{"compound": "rutile molybdenum dioxide", "space_group": "P4_2/mnm, No. 136", "system": "+2.4% [110]/[001] shear strain", "method": "DFT-PBEsol", "lowest Γ-point phonon frequency excluding acoustic modes (imaginary reported as negative) [cm⁻¹]": 145.4}
{"compound": "La2MgS4", "space_group": "Pnma", "system": "at 600 K", "method": "r²SCAN+rVV10", "cutoff frequency for 50% of the phonon heat transport [cm⁻¹]": 33, "cutoff frequency for 90% of the phonon heat transport [cm⁻¹]": 103}
{"compound": "Ca4PtZn3", "space_group": "Pmm2, No. 25", "method": "PBEsol + SOC", "ρ_a(300 K) [uOhm cm]": 33, "b-axis resistivity at 300 K [uOhm cm]": 20, "c-axis resistivity at 300 K [uOhm cm]": 55}
{"compound": "SrNiIrAs2", "space_group": "I-4m2, No. 119", "method": "DFT-r2SCAN", "density of states at the Fermi level with spin-orbit coupling [per eV per atom]": 0.58}